ZrTi6Sn4 (R-3m, rhombohedral) by r2SCAN => shear modulus G 48.5 GPa, elastic modulus (E) 127 GPa, lateral contraction ratio ν 0.31, mass density 6.61 g/cm^3, K 107 GPa, universal anisotropy factor AU 1.7
BaSr2O3 (Immm, orthorhombic) by r2SCAN => shear modulus G 49 GPa, elastic modulus (E) 124 GPa
Tl2Sc6Sb3Te6 (R-3, rhombohedral) by r2SCAN => shear modulus G 20 GPa, elastic modulus (E) 51 GPa
La2MgRu2 (C2/c, monoclinic) by r2SCAN => shear modulus G 25.9 GPa, elastic modulus (E) 68.3 GPa, lateral contraction ratio ν 0.32, mass density 7.18 g/cm^3, K 61.3 GPa, universal anisotropy factor AU 0.85
BiCoO(AsO4) (P-1) by r2SCAN+U => shear modulus G 31.7 GPa, elastic modulus (E) 82.6 GPa, lateral contraction ratio ν 0.30, mass density 6.56 g/cm^3, K 66.4 GPa, universal anisotropy factor AU 2.8
Na3Li3Sc2F12 (Ia-3d) by r2SCAN => shear modulus G 23.0 GPa, elastic modulus (E) 59.0 GPa, lateral contraction ratio ν 0.28, mass density 2.78 g/cm^3, K 45.0 GPa, universal anisotropy factor AU 0.05
VNiGa (P63/mmc, hexagonal) by r2SCAN => shear modulus G 75.2 GPa, elastic modulus (E) 194 GPa, lateral contraction ratio ν 0.29, mass density 7.75 g/cm^3, K 155 GPa, universal anisotropy factor AU 0.31
Sc2NiGe (P21/m, monoclinic) by r2SCAN => shear modulus G 56.2 GPa, elastic modulus (E) 142 GPa, lateral contraction ratio ν 0.26, mass density 5.15 g/cm^3, K 99.1 GPa, universal anisotropy factor AU 0.85
calcite-type aluminum orthoborate by r2SCAN => shear modulus G 153 GPa, elastic modulus (E) 375 GPa
PbMgGa2N4 (I-42m) by r2SCAN => shear modulus G 75 GPa, elastic modulus (E) 193 GPa
CoRu3 (P-3m1) by r2SCAN => shear modulus G 141 GPa, elastic modulus (E) 365 GPa
LaY3Al2 (Pmc21, orthorhombic) by r2SCAN => shear modulus G 25.4 GPa, elastic modulus (E) 65.3 GPa, lateral contraction ratio ν 0.29, mass density 4.58 g/cm^3, K 50.5 GPa, universal anisotropy factor AU 1.1
Ca3CuIn3Sn2 (P-62m) by r2SCAN => shear modulus G 32.5 GPa, elastic modulus (E) 80.1 GPa, lateral contraction ratio ν 0.23, mass density 5.58 g/cm^3, K 50.0 GPa, universal anisotropy factor AU 0.13
Y2Cu3AgGa4 (P-4m2, tetragonal) by r2SCAN => shear modulus G 37.0 GPa, elastic modulus (E) 98.9 GPa, lateral contraction ratio ν 0.34, mass density 7.19 g/cm^3, K 100 GPa, universal anisotropy factor AU 1.1
ordered Cd0.25Zn0.75Se (P63mc, hexagonal) by r2SCAN+rVV10 => shear modulus G 24 GPa, elastic modulus (E) 64 GPa
Ta2PdSe6 (C2/m, monoclinic) by r2SCAN+rVV10 => shear modulus G 20.9 GPa, elastic modulus (E) 53.8 GPa, lateral contraction ratio ν 0.29, mass density 7.79 g/cm^3, K 32.9 GPa, universal anisotropy factor AU 4.5
CrMn2Rh9 (P4/mmm) by r2SCAN => shear modulus G 127 GPa, elastic modulus (E) 321 GPa, lateral contraction ratio ν 0.26, mass density 11 g/cm^3, K 225 GPa, universal anisotropy factor AU 0.56
Mn3Al2O8 (C2/m, monoclinic) by r2SCAN+U => shear modulus G 85 GPa, elastic modulus (E) 220 GPa
YAsSe4 (P-1, triclinic) by r2SCAN+rVV10 => shear modulus G 12.4 GPa, elastic modulus (E) 31.0 GPa, lateral contraction ratio ν 0.25, mass density 4.82 g/cm^3, K 18.5 GPa, universal anisotropy factor AU 2.8
Zr4InC2 (P63/mmc, hexagonal) by r2SCAN => shear modulus G 78 GPa, elastic modulus (E) 195 GPa
KNbSe2 (P-6m2, hexagonal) by r2SCAN+rVV10 => shear modulus G 40 GPa, elastic modulus (E) 100 GPa
YGa (Cmcm, orthorhombic) by PBEsol => shear modulus G 45 GPa, elastic modulus (E) 113 GPa
BaLaBi2S6 (P21/c) by r2SCAN+rVV10 => shear modulus G 28.1 GPa, elastic modulus (E) 71.8 GPa, lateral contraction ratio ν 0.28, mass density 5.76 g/cm^3, K 53.5 GPa, universal anisotropy factor AU 0.38
WRe (P42/mmc) by r2SCAN => shear modulus G 147 GPa, elastic modulus (E) 386 GPa